DFT results

Crystal & Space group & Method & Volume of the conventional unit cell (Z = 2) [Å³] & Volume per atom [Å³] \\
\hline
HfPd$_8$ & I4/mmm & PET-OMat-S (machine-learned potential) & 282.3 & 15.68 \\